Calculated properties

We ran LDA on CrB-type tungsten monoboride and found that its D(E) averaged from about 0.2 eV below to about 0.2 eV above EF is 0.406 states/eV per atom and its mean magnitude of the group velocity on the Fermi surface is 6.486 10⁵ m/s.